Computed values

MgInGa₆ in Pmm2, no. 25 was studied in DFT (r2SCAN), where its energy above hull (E_hull) equals 95 meV per atom, its cohesive energy (E_coh) equals 2.61 eV per atom, its DOS at the Fermi level equals 0.35 per eV per atom, its bare Sommerfeld coefficient equals 6.56 mJ/(mol K²) and its D_calc equals 5.86 g cm⁻³.